* Cu₃Zn (P6₃/mmc): r²SCAN main component V_zz of the EFG tensor at Cu 0.84 ×10²¹ V/m², EFG asymmetry (Cu) 0.85, Cu NQCC (absolute value) 4.49 MHz, Cu NQR frequency ν_NQR (highest line) 2.50 MHz, main component V_zz of the EFG tensor at Zn -0.16 ×10²¹ V/m², EFG asymmetry (Zn) 0.00
* CuGeMg (P4/nmm): r²SCAN main component V_zz of the EFG tensor at Mg -0.72 ×10²¹ V/m², EFG asymmetry (Mg) 0.00, Mg NQCC (absolute value) 3.47 MHz, Mg NQR frequency ν_NQR (highest line) 1.04 MHz, main component V_zz of the EFG tensor at Cu 0.44 ×10²¹ V/m², EFG asymmetry (Cu) 0.00
* Hf4Zn2CN (P-3m1): r²SCAN main component V_zz of the EFG tensor at Zn -12.3 ×10²¹ V/m², EFG asymmetry (Zn) 0.00, Zn NQCC (absolute value) 36.3 MHz, Zn NQR frequency ν_NQR (highest line) 10.9 MHz, main component V_zz of the EFG tensor at C 0.29 ×10²¹ V/m², EFG asymmetry (C) 0.00
* Cl₆InRbSr (P3̄1c): r²SCAN+rVV10 main component V_zz of the EFG tensor at Cl 10.7 ×10²¹ V/m², EFG asymmetry (Cl) 0.31, Cl NQCC (absolute value) 21.1 MHz, Cl NQR frequency ν_NQR (highest line) 10.7 MHz
* As₄NiPd₅ (C2/m): r²SCAN main component V_zz of the EFG tensor at Ni 0.72 ×10²¹ V/m², EFG asymmetry (Ni) 0.39, Ni NQCC (absolute value) 2.80 MHz, Ni NQR frequency ν_NQR (highest line) 1.44 MHz
* Sr2YbS3 (P-3m1): r²SCAN+rVV10 main component V_zz of the EFG tensor at Sr -1.13 ×10²¹ V/m², EFG asymmetry (Sr) 0.00, Sr NQCC (absolute value) 8.32 MHz, Sr NQR frequency ν_NQR (highest line) 1.39 MHz
* CaInP (Pnma): r²SCAN+rVV10 main component V_zz of the EFG tensor at Ca -0.92 ×10²¹ V/m², EFG asymmetry (Ca) 0.31, Ca NQCC (absolute value) 0.909 MHz, Ca NQR frequency ν_NQR (highest line) 0.193 MHz, main component V_zz of the EFG tensor at In -10.2 ×10²¹ V/m², EFG asymmetry (In) 0.61
* CuF₆U (P1̄): r²SCAN+U main component V_zz of the EFG tensor at Cu -19.3 ×10²¹ V/m², EFG asymmetry (Cu) 0.13, Cu NQCC (absolute value) 103 MHz, Cu NQR frequency ν_NQR (highest line) 51.4 MHz